DFT results

At the r2SCAN+rVV10 shifted to the HSE06 gap level, HfZr3S8 (space group R-3m) shows a refractive index at 589 nm (across c) of 3.44 and a refractive index at 589 nm (along c) of 2.80.

According to r2SCAN+rVV10, Th2OsI2 (space group R-3m) has a calculated band gap of 0.0 eV.

At the r²SCAN level, LiCo2Ge (space group Fm-3m) shows a states at the Fermi level per eV per atom of its element (Co 3d) of 0.52, a states at the Fermi level per eV per atom of its element (Ge 4s) of 0.018 and a states at the Fermi level per eV per atom of its element (Ge 4p) of 0.16.

At the r2SCAN+U level, Rb2V3O8 (space group P4bm) (at 300 K) shows a lattice thermal conductivity of 0.99 W/(m K), an isotopically pure lattice thermal conductivity of 1.0 W/(m K), a lattice thermal conductivity in 100 nm grains of 0.96 W/(m K), a lattice thermal diffusivity of 0.54 mm²/s, an isochoric heat capacity of 1.84 MJ/(m³ K) and a heat capacity weighted anharmonic linewidth percent of frequency of 7.1.

At the SevenNet-0 (machine-learned potential) level, Sc2AsPO6 (space group R3m) shows an energy of formation of -2.5 eV per atom.

At the GGA-PBEsol level, SrZnPdGe2 (space group I-4m2) (using the SrMgPdGe2 cell parameters) shows a resistivity at 300 K of 26 μΩ cm.

At the r2SCAN+U and HSE06 level, Na3CrCl6 (space group P-31c) shows a static permittivity of 5.

According to r2SCAN+rVV10, SnGeSi2 (space group I-42d) has a shear modulus of 51 GPa and a Young's modulus of 125 GPa.

According to HSE06 + SOC, InP/In0.9375Al0.0625As0.25P0.75 on InP(110) has an electron barrier from the first layer into the second of -0.020 eV, a hole barrier from the first layer into the second of -0.132 eV, a calculated first layer's gap of 1.384 eV and a calculated second layer's gap of 1.232 eV.

At the r²SCAN level, HfRuGa5 (space group P4/mmm) shows a mean Bader charge (Hf) of 1.41 e, a mean Bader charge (Ru) of -0.96 e and a mean Bader charge (Ga) of -0.09 e.

According to r2SCAN+rVV10, Ba3Sr3Sb4As2 (space group P-62m) has a quadrupole coupling size (Sr) of 17.1 MHz, a highest NQR line (Sr) of 2.84 MHz, a field gradient Vzz (Sb) of 44.2 ×10²¹ V/m², a field gradient's asymmetry (Sb) of 0.00, a quadrupole coupling size (Sb) of 580 MHz and a highest NQR line (Sb) of 174 MHz.

According to r2SCAN+rVV10, Co2PtGa3 (space group P4/mmm) has a density of states within about 0.4 eV of the Fermi level of 0.350 states/eV per atom.

At the r²SCAN level, Sr2Ga2Te5 (space group Pbca) shows a density of 5.22 g/cm³, an energy above competing phases of 31 meV/atom and a cohesive energy of 3.41 eV/atom.

According to r2SCAN+rVV10, Ni2RhS4 (space group Imma) (remark: the magnetic order is undecided) has a largest atomic moment of 0.31 μB, a magnetisation of 0.02 T, a size of the spin polarisation at Fermi level of 5 % and a lead of parallel spins over the best other order of -1 meV per magnetic atom.

According to r2SCAN+U, KLuCoO3 (space group Cmcm) has an energy above hull of 120 meV/atom and a density of 5.65 g/cm³.

According to r²SCAN, SrTe2O6 (space group P312) has a field gradient Vzz (Sr) of -2.08 ×10²¹ V/m², a field gradient's asymmetry (Sr) of 0.00, a quadrupole coupling size (Sr) of 15.4 MHz, a highest NQR line (Sr) of 2.56 MHz, a field gradient Vzz (O) of 10.4 ×10²¹ V/m² and a field gradient's asymmetry (O) of 0.62.

According to LDA, chalcopyrite ZnSnAs2 has an isotropic shear modulus of 34.6 GPa, an isotropic Young's modulus of 88.3 GPa, an isotropic Poisson's ratio of 0.276, an elastic constant C11 of 95.4 GPa, an elastic constant C12 of 51.1 GPa and an elastic constant C13 of 50.4 GPa. As measured, it has a Young's modulus of 98 GPa.

According to r²SCAN, Y2Co3Si5 (space group C2/c) (remark: metallic, and in good metals electrons carry most of the heat) has a bulk over shear modulus of 1.58, a longitudinal sound speed of 6.97 km/s, a transverse sound speed of 4.08 km/s, a mean sound speed of 4.53 km/s, a Debye temperature of 551 K and a minimum lattice thermal conductivity of 1.4 W/(m K).

According to r²SCAN, V6IrSn (space group Pm-3) has a mean Bader basin volume (V) of 11.5 Å³, a mean Bader basin volume (Ir) of 23.1 Å³ and a mean Bader basin volume (Sn) of 21.4 Å³.

According to r²SCAN, the CsAg2In(100) surface (space group Pmmn) (slab: large) has an adsorption energy of H by r2SCAN of -0.211 eV.

According to r²SCAN, Sc5Rh6Ga (space group Immm) has an absorption of a small sphere in water (400 to 700 nm) of 20 μm²/μm³ and an absorption of a small sphere in water (700 to 1350 nm) of 5.4 μm²/μm³.

At the r²SCAN level, MgPdZn2Ga (space group Cmcm) (remark: metallic, and in good metals electrons carry most of the heat) shows a bulk over shear modulus of 2.77, a longitudinal sound speed of 4.58 km/s, a transverse sound speed of 2.26 km/s, a mean sound speed of 2.54 km/s, a Debye temperature of 299 K and a minimum lattice thermal conductivity of 0.80 W/(m K).

At the r²SCAN level, Ca3Y4S8 (space group C2/m) shows an electrons per atom (filled shells, Y 4d) of 2.0, an electrons per atom (filled shells, S 3p) of 5.0 and a band centre from the Fermi level (filled shells, S 3p) of -4.56 eV.

According to r2SCAN with HSE06 band edges, the Li(Sr) defect in ordered Ba0.5Sr0.5CuSeF (space group P4mm) (growth conditions most conducive to defect formation) has a formation energy with Fermi level in mid gap of -0.06 eV.

According to r2SCAN+rVV10, P-3m1 ZrS2(0001) with a Fm-3m VH2(111) overlayer (remark: this method failed a lab check: work of separation) has a work of separation of 0.64 J/m².

According to N12, LiBa2CuO4 (space group P4/mmm) has a shear modulus (Hill average) of 37.35 GPa, a Young's modulus (Hill average) of 98.35 GPa, an elastic constant C11 of 183.8 GPa, an elastic constant C12 of 34.76 GPa and an elastic constant C13 of 49.24 GPa.

According to HSE06 + SOC, SrYCuTe2Se (space group Cmcm) has a undoped Seebeck coefficient (a, 600 K) of -159 μV/K, a undoped Seebeck coefficient (a, 900 K) of -141 μV/K, a undoped Seebeck coefficient (b, 900 K) of 24 μV/K and a undoped Seebeck coefficient (c, 900 K) of -91 μV/K.

According to GGA-PBEsol, Ni7Cu (space group Fm-3m) has a net moment of 0.5 μB per atom.

According to r²SCAN, CaRhIn4 (space group Pmma) has a density of 7.24 g/cm³, an energy above competing phases of -6 meV/atom, a cohesive energy of 3.38 eV/atom and a states at Fermi level of 0.21 per eV per atom.

According to r2SCAN+rVV10, the (10-116) surface of Mg4TeSe3 (space group R3m) (ending in Mg4TeSe3 over Mg4TeSe3, from the bulk band edges) has a surface ionization energy of 5.5 eV.

According to r2SCAN+rVV10, FrBCl4 (space group Pmn21) has a field gradient Vzz (Fr) of -11.5 ×10²¹ V/m², a field gradient's asymmetry (Fr) of 0.00, a field gradient Vzz (B) of 0.045 ×10²¹ V/m², a field gradient's asymmetry (B) of 0.99, a quadrupole coupling size (B) of 0.044 MHz and a highest NQR line (B) of 0.025 MHz.

At the r²SCAN level, Sb substituting for S (5-fold site) in BaLaAgS3 (space group Cmcm) (1 in 18) shows a lattice constant a of 4.283 Å, a lattice constant b of 13.84 Å, a lattice constant c of 10.85 Å, a mean distance from the doped site to its nearest neighbour of 2.731 Å and a change in volume per atom of 1.329 %.